Calculated properties

- Mg2Ge2P3As (space group Pm, monoclinic), -1% uniaxial deformation along [001]: DFT (r2SCAN) longest Ge bond length in the first coordination shell 2.580 angstrom, average strain perpendicular to the loading direction 0.278 %
- Ge3SeTe2 (space group Pmmn, orthorhombic), +2% (100) biaxial strain: hybrid DFT (HSE06) longest Ge bond length in the first coordination shell 3.343 angstrom, strain perpendicular to the (100) plane -0.622 %